Computed values

At the DFT-r2SCAN level, ScNiSi(1 0 0) surface [#62] (terminated by Sc over Ni) shows an outward relaxation of surface Sc atoms relative to the slab center of -0.22 Å.
At the r2SCAN+rVV10 level, Ru (10-10) on top of Sr3Sn2O7 (100) (remark: this method failed a lab check: work of separation) shows a work of separation W_sep of 1.72 J/m^2.
According to MACE-MPA-0 (machine-learned potential), La6Sn3O2 [#139] has a lowest zone-center optical phonon frequency (negative if imaginary) of 35.09 cm-1.
At the r2SCAN+rVV10 level, BaPbS2 [#14] shows a bulk modulus B0 of 34 GPa.
According to PET-OMat-S+D3(BJ) (machine-learned potential), K4CaSnSe2Te2 [#6] has a lowest zone-center optical phonon frequency (negative if imaginary) of 17.81 cm-1.
According to r2SCAN+rVV10, Y8HfN8F2 [R3m] has a bulk modulus B0 of 147 GPa.
According to DFT-r2SCAN, Pd2CuSn [#51] has a shear modulus of elasticity of 32.1 GPa, a modulus of elasticity in tension of 89.9 GPa, a transverse contraction ratio of 0.40, a mass density of 10.7 g/cc, a bulk modulus −V(∂P/∂V) of 154 GPa and an elastic anisotropy index Aᵁ of 2.2. Measurements on Pd2CuSn (cabriite, Pmmm) find a density of 10.73 g/cm³ (X-ray density).
According to DFT-r2SCAN, Nb2FeIn [#123] has an absorption cross section per particle volume (C_abs/V) for a small sphere immersed in water, 400 to 700 nm of 10 μm²/μm³ and an absorption cross section per particle volume (C_abs/V) for a small sphere immersed in water, 700 to 1350 nm of 4.0 μm²/μm³.